DFT results

At the DFT-r2SCAN level, ScTiSbO6 (P-31c) (at 300 K) shows a frequency ω at which the normalized cumulative κL reaches 50% of 74 cm-1 and a frequency ω at which the normalized cumulative κL reaches 90% of 223 cm-1. At the DFT-r2SCAN level, LaTiIr (P4/nmm) shows a reflectivity at 450 nm of 47 %, a reflectivity at 550 nm of 43 %, a reflectivity at 633 nm of 48 % and a reflectivity at 650 nm of 49 %. According to r²SCAN+rVV10 shifted to the HSE06 gap, Ag2SnTe2 (C2/c) has a static index of refraction (electronic only) of 4.39, a high-frequency dielectric constant ε∞ of 19.3, a n(589 nm) of 4.48, a Δn (long-wavelength limit) of 0.898, a birefringence (λ = 589 nm) of 2.514 and a direct absorption onset at α = 1 μm⁻¹ of 1.02 eV. At the DFT-r2SCAN level, Zr4MoAl3 (P4/mmm, No. 123) shows a real relative permittivity (n² − k²) at 633 nm of 5.5 and an ε″(633 nm) of 26. According to DFT-r2SCAN, CaLaPt2In4 (Amm2, No. 38) has a ħω_p of 3.74 eV, a square root of the mean-square Fermi velocity of 5.09 ×10⁵ m/s, a resistivity–mean free path product (ρλ) of 19.7 ×10⁻¹⁶ Ω m², a minimum plasma frequency of 3.55 eV, a Drude plasma energy (maximum over directions) of 3.92 eV and a product of resistivity and electron mean free path along the most favourable axis of 17.9 ×10⁻¹⁶ Ω m². According to DFT-r2SCAN, KBe2P3O10 (C2/c, No. 15) has a distance to the convex hull of 0.0 meV per atom, a cohesive energy of the solid of 5.56 eV/atom and a crystallographic density Dx of 2.52 g cm⁻³. According to DFT-r2SCAN, BaZn2(PO4)2 (P2_1/c, No. 14) (temperature: 300 K) has a phonon frequency below which 50% of the heat is carried for a grain size of 100 nm of 36 cm-1 and a phonon frequency below which 90% of the heat is carried for a grain size of 100 nm of 105 cm-1. According to DFT-r2SCAN, BaTc2O8 (C2/m, No. 12) has a mean atomic volume of 16.4 Å³/atom. According to DFT-r2SCAN, PbFCl-type barium hydride chloride has a mn* parallel to the (001) plane of 0.48 m₀ and an electron effective mass along the c axis of 0.80 m₀. According to DFT-r2SCAN, LiGdYbS3 (C2/m, No. 12) has an average Bader volume of Li of 3.6 Å³, an average Bader volume of Gd of 16.3 Å³, an average Bader volume of Yb of 16.4 Å³ and an average Bader volume of S of 29.7 Å³. At the r²SCAN+U level, CoNb2O6 (cobalt niobate) (P4_2/mnm, No. 136) shows a rate of change of the band gap with pressure of -6.3 meV/GPa, a calculated band gap volume deformation potential of 1.22 eV, a calculated direct band gap deformation potential ∂Eg,dir/∂ln V of 0.46 eV, a d ln M/d ln V of 0.09 and a hydrostatic bulk modulus of 194 GPa. According to r²SCAN+rVV10, BaAl2Te2Se2 (Cccm, No. 66) (temperature: 300 K) has a frequency ω at which the normalized cumulative κL reaches 50% of 34 cm-1 and a frequency ω at which the normalized cumulative κL reaches 90% of 131 cm-1. At the r²SCAN+U level, Fr3PuF7 (Cm, No. 8) shows a mean Bader charge on francium atoms of 0.94 e, a mean Bader charge on plutonium atoms of 2.76 e and a mean Bader charge on fluorine atoms of -0.80 e. According to DFT-r2SCAN, La3Rh2Ge3 (Cmcm, No. 63) has an incompressibility of 78 GPa. At the DFT-r2SCAN level, Y2Pd2B2CN (P4mm) shows a real relative permittivity (n² − k²) at 633 nm of 4.8 and an ε″(633 nm) of 9.1. At the DFT-r2SCAN level, Ta2Cr3Ge (P6_3/mmc, No. 194) shows a reflectivity at 450 nm of 56 %, a reflectivity at 550 nm of 58 %, a reflectivity at 633 nm of 60 % and a reflectivity at 650 nm of 60 %.